Computed values

Within EAM (force field), L10 FeNi in P4/mmm is found to have a unit cell volume of 20.64 Å³, a number of formula units Z of 1 and a volume per atom of 10.32 Å³.
Within GGA-PBEsol, MgBeSe₂ in Cm is found to have a volume of the conventional unit cell (Z = 4) of 337.3 Å³ and a volume per atom of 21.08 Å³.
CaPdRuSi₂ in F222 was studied in SCAN, where its conventional cell volume (20 atoms) equals 332.7 Å³.
ZnFe2F6 in P42/mnm was studied in r2SCAN+U, where its volume of the conventional unit cell (18 atoms) equals 215.8 Å³.
Fe₆PtMn in P4/mmm was studied in PET-OMat-S (machine-learned potential), where its unit-cell volume equals 96.42 Å³ and its number of formula units Z equals 1.
Within r²SCAN, Y₁₇Zr₆TiO₃₆ in P1 is found to have a unit-cell volume (60 atoms) of 858.0 Å³.
Within r2SCAN+rVV10, Nb₆Mo₄CoRu in I4/mmm is found to have a volume of the conventional unit cell of 387.5 Å³ and a number of atoms in the cell of 24.
Within GGA-PBEsol, ε-Fe₃N is found to have a cell volume V of 77.42 Å³ and a number of atoms in the cell of 8.
HfCdMg2 in P4/mmm was studied in vdW-DF, where its unit cell volume equals 87.27 Å³ and its number of formula units Z equals 1.
PtCd in P4/nmm was studied in r2SCAN+SOC, where its volume of the unit cell equals 70.11 Å³ and its number of atoms in the cell equals 4.
Within GGA-PBEsol, Ta₂ZrWC₃ in R3m is found to have a volume of the unit cell (hexagonal axes) of 258.5 Å³, a number of atoms in the cell of 21 and a volume per atom of 12.31 Å³.
Within r²SCAN, K₂Li₂GeO₄ in P1̄ is found to have a cell volume of 249.3 Å³ and a number of atoms in the cell of 18.
Within r2SCAN+rVV10, Tl₂CdGeSe₄ in I4̄2m is found to have a cell volume V (Z = 2) of 432.9 Å³.
Within r2SCAN+rVV10, MgCd₃Te₄ in P4̄3m is found to have a cell volume of 274.6 Å³ and a number of atoms in the cell of 8.
Ti8Ta5N15 in P-1 was studied in r²SCAN, where its unit cell volume equals 290.1 Å³ and its number of atoms in the cell equals 28.
Within DFT-LDA, Ti₂Rh in I4/mmm is found to have a cell volume of 86.66 Å³ and a number of formula units Z of 2.
Within GGA-PBEsol, W₃Pd₂ in I4/mmm is found to have a unit cell volume of 150.7 Å³ and a number of formula units Z of 2.
KLaTi₂O₆ in P4/mmm was studied in MACE-MPA-0 (machine-learned potential), where its unit cell volume equals 121.7 Å³ and its number of formula units Z equals 1.
Within r²SCAN, CdGe2O5 in P-1 is found to have a unit cell volume (16 atoms) of 179.8 Å³.
Within DFT-LDA, Ba₃Mg₂Cu₂Sb₄ in P3̄m1 is found to have a unit cell volume of 313.9 Å³ and a number of formula units Z of 1.
V₃C₂ in P4/mbm was studied in PET-MAD-S 1.6 (machine-learned potential), where its cell volume V equals 91.44 Å³, its number of atoms in the cell equals 10 and its volume per atom equals 9.144 Å³.
LiSc₂HfO₂N₂ in Pmmm was studied in r²SCAN, where its unit cell volume (8 atoms) equals 85.52 Å³.
KFeNiP2 in P4/nmm was studied in r²SCAN, where its unit cell volume (Z = 2) equals 190.3 Å³ and its volume per atom equals 19.03 Å³.
WCrB₂ in Amm2 was studied in GGA-PBEsol, where its unit cell volume equals 74.15 Å³ and its number of atoms in the cell equals 8.